First-principles data

Compound, Symmetry, Method, Calculated band-gap energy [eV]
C9H14CdKN3O10, "P-1, triclinic", HSE06 hybrid DFT, 6.29